First-principles data

When orthorhombic Ti2NbVSi4 [Pmm2, orthorhombic] is calculated with DFT (PBE), the cell volume is 117.0 Å³, the number of atoms in the cell is 8 and the volume per atom is 14.62 Å³.
We ran r2SCAN meta-GGA on cubic Sc2Rh6C [Fm-3m, cubic] and found that its cell volume is 499.7 Å³ and its number of atoms in the cell is 36.
When monoclinic Cu2GeS3 is calculated with MACE-MPA-0+D3(BJ) (machine-learned potential), the cell volume is 428.1 Å³ and the number of atoms in the cell is 24.
When monoclinic ordered Cd0.8Zn0.2S0.2Te0.8 [Cm, monoclinic] is calculated with r2SCAN meta-GGA, the cell volume (20 atoms) is 631.9 Å³.
We ran r2SCAN meta-GGA on tetragonal NbNi2Si2 [I4/mmm, tetragonal] and found that its cell volume (10 atoms) is 127.6 Å³.
When tetragonal FeNi5P [P4/mmm, tetragonal] is calculated with r2SCAN meta-GGA, the cell volume (7 atoms) is 78.47 Å³.
When triclinic Na2SnGe2O6(OH)2 [P-1, triclinic] is calculated with r2SCAN meta-GGA, the cell volume is 352.2 Å³, the number of formula units Z is 2 and the volume per atom is 11.74 Å³.
When Y3ZrRh4 [P4/mmm] is calculated with r2SCAN meta-GGA, the cell volume is 155.4 Å³ and the number of atoms in the cell is 8.